Calculated properties

formula & space group & theory & result \\
\hline
Ag$_2$Cu$_3$ & R$\bar{3}$m & HSEsol & unit-cell volume (hexagonal axes, Z = 3) 208.0 Å³; volume per atom 13.87 Å³ \\
Ca4NiO5 & Pmn21 & r2SCAN+U & volume of the unit cell 511.2 Å³; number of atoms in the cell 40 \\
LaPd$_4$Sn$_2$ & I4/mcm & PET-OMat-S (machine-learned potential) & cell volume V 572.6 Å³; number of atoms in the cell 28; volume per atom 20.45 Å³ \\
pyrochlore Eu$_2$Hf$_2$O$_7$ & - & DFT-r2SCAN & cell volume (Z = 8) 1180 Å³ \\
hexagonal CdSe & - & DFT-HSE06 & cell volume V (Z = 2) 116.1 Å³; volume per atom 29.02 Å³ \\
HfZn$_7$ & Fm$\bar{3}$m & DFT-HSE06 & unit cell volume (Z = 4) 520.4 Å³ \\
antiperovskite Ni$_3$PdN & - & DFT-r2SCAN & conventional cell volume 53.40 Å³; number of formula units Z 1 \\
Tl$_2$ZrCl$_4$Br$_2$ & C2/m & WC & conventional cell volume 524.1 Å³; number of atoms in the cell 18 \\
NbNi2 & Fmmm & PET-OMat-S (machine-learned potential) & unit cell volume (Z = 4) 159.8 Å³ \\
MgTi$_5$ & P$\bar{6}$m2 & DFT-PBEsol & cell volume V 104.8 Å³; number of atoms in the cell 6 \\
NaCrAsO$_4$ & P$\bar{1}$ & PBE+U & unit-cell volume 215.7 Å³; number of formula units Z 2 \\
AlTa$_3$C$_4$ & C2/m & DFT-r2SCAN & unit-cell volume 172.6 Å³; number of atoms in the cell 16; volume per atom 10.79 Å³ \\